Computed values

Crystal, Space group, Functional, Remark, Result
β-GaNi, -, SevenNet-0 (machine-learned potential), -, cell volume V 24.74 Å³; number of formula units Z 1
Co2AlSn2, P-3m1, BLYP, -, conventional cell volume (Z = 1) 86.83 Å³
Th₃Y₂N₆, #12, DFT-r2SCAN, -, volume of the conventional unit cell 392.9 Å³; number of atoms in the cell 22; volume per atom 17.86 Å³
low cristobalite (SiO₂), -, DFT-PBEsol, doubtful, unit cell volume 175.4 Å³; number of atoms in the cell 12; volume per atom 14.62 Å³
sphalerite ZnTe, -, revPBE+D3(BJ), -, cell volume (8 atoms) 220.7 Å³
Ti2Fe3Ge, P63/mmc, DFT-r2SCAN, -, unit-cell volume (12 atoms) 160.9 Å³
Cu₄Y₃Si₂, #12, DFT-PBEsol, -, volume of the unit cell 322.3 Å³; number of atoms in the cell 18
PdFeRe₂, #187, DFT-r2SCAN, -, unit cell volume 55.92 Å³; number of atoms in the cell 4
Al₂Ni₃Mo, #123, HSE12, -, unit cell volume (6 atoms) 71.63 Å³
ZnPtLa₂, #225, DFT-r2SCAN, -, unit cell volume 405.0 Å³; number of atoms in the cell 16
In₂RhLi₃, #189, DFT-r2SCAN, -, unit-cell volume 101.4 Å³; number of atoms in the cell 6
Co3CuSn6, P3m1, MACE-MPA-0 (machine-learned potential), -, unit cell volume (Z = 1) 192.6 Å³; volume per atom 19.26 Å³